1. Li2Sm2Zn15 intermetallic in R-3m, rhombohedral: r²SCAN conventional cell volume (hexagonal axes, Z = 3) 898.9 Å³, volume per atom 15.77 Å³
2. CrB-type yttrium monosilicide: GGA-PBEsol unit-cell volume 168.5 Å³, number of formula units Z 4, volume per atom 21.06 Å³